Simulation summary

LiY(CN₂)₂ (Pbcn) was studied in HSE06, where its calculated smallest direct band-gap energy Eg,dir equals 4.90 eV and its bandgap calculated with spin–orbit coupling (SOC) equals 4.85 eV. Within r2SCAN and HSE06, CuS₃O₉ (Cc) (remark: signs depend on the cell's orientation) is found to have a piezoelectric coefficient e31 of 0.05 C m⁻², a piezoelectric coefficient e32 of 0.03 C m⁻², a piezoelectric coefficient e33 of -0.03 C m⁻² and a piezoelectric coefficient e35 of -0.10 C m⁻².